- Tb$_{3}$Cu$_{4}$Sn$_{2}$Ge$_{2}$ (Immm): r²SCAN cell volume V 417.8 Å³, number of formula units Z 2
- In$_{2}$NiF$_{4}$ (I4/mmm): r2SCAN+rVV10 (remark: not the ground state) cell volume V (14 atoms) 224.5 Å³
- DyTiSi (P4/nmm): MACE-MPA-0 (machine-learned potential) cell volume V 120.9 Å³, number of atoms in the cell 6
- Zr2WSi6 (C222): HSE06 cell volume V 274.1 Å³, number of atoms in the cell 18
- Na$_{2}$SrSn$_{4}$ (C2/c): r²SCAN cell volume V (Z = 4) 851.5 Å³
- LiGa$_{5}$ (P6/mmm): r2SCAN+rVV10 cell volume V 113.2 Å³, number of formula units Z 1
- ordered KCl$_{0.5}$Br$_{0.5}$ (R-3m): LDA cell volume V (hexagonal axes) 362.9 Å³, number of atoms in the cell 12, volume per atom 30.24 Å³
- SnGeBi$_{2}$Te$_{5}$ (R3m): r2SCAN+rVV10 cell volume V (hexagonal axes) 889.9 Å³, number of atoms in the cell 27, volume per atom 32.96 Å³
- In$_{3}$GaAl$_{2}$Sb$_{6}$ (Pmm2): PET-OMAD-S (machine-learned potential) cell volume V (Z = 1) 379.8 Å³
- YNi$_{2}$P$_{2}$ (P-3m1): PBEsol cell volume V (5 atoms) 76.30 Å³
- YCo$_{3}$Ni$_{2}$ (P6/mmm): PBEsol cell volume V 78.35 Å³, number of formula units Z 1
- Hf$_{2}$TiO$_{5}$ (C2/m): r2SCAN+U cell volume V 421.8 Å³, number of formula units Z 4
- SrCaCuO$_{2}$I$_{2}$ (Cmcm): r2SCAN+U+rVV10 cell volume V (Z = 4) 618.2 Å³, volume per atom 22.08 Å³
- InGa2BN4 (Cm): SevenNet-0 (machine-learned potential) cell volume V 177.9 Å³, number of formula units Z 2, volume per atom 11.12 Å³
- Hf3V2Ge3 (P63/mcm): r²SCAN cell volume V 270.1 Å³, number of atoms in the cell 16, volume per atom 16.88 Å³
- MgTiO$_{3}$ (Cmc2$_{1}$): vdW-DF2 cell volume V 222.0 Å³, number of formula units Z 4, volume per atom 11.10 Å³
- W$_{2}$SO$_{5}$ (P4mm): TM (remark: doubtful: it relaxed to a cell whose proportions differ from the given one's by over 8%) cell volume V 141.0 Å³, number of formula units Z 1
- PdCuO2 (R-3m): PBEsol cell volume V (hexagonal axes, Z = 3) 131.2 Å³
- ErMnAl (Imma): r²SCAN cell volume V 233.4 Å³, number of formula units Z 4
- D022 NbNi$_{3}$: LAK cell volume V 102.2 Å³, number of atoms in the cell 8, volume per atom 12.78 Å³
- Y$_{3}$Au$_{2}$Zn (P4/mmm): r2SCAN+SOC cell volume V (6 atoms) 136.8 Å³
- FeCoSi (P6$_{3}$/mmc): r²SCAN cell volume V (6 atoms) 66.60 Å³
- ordered AuI$_{0.75}$Cl$_{0.25}$ (Pmm2): rev-vdW-DF2 cell volume V (8 atoms) 247.8 Å³
- CaNi$_{3}$SiB (P6/mmm): r²SCAN cell volume V 149.5 Å³, number of formula units Z 2